Calculated properties

* double perovskite Ba₂LuIrO₆: DFT (r2SCAN) Curie temperature 265 K, mean field temperature 341 K, Curie Weiss temperature 341 K, magnon bandwidth 124 meV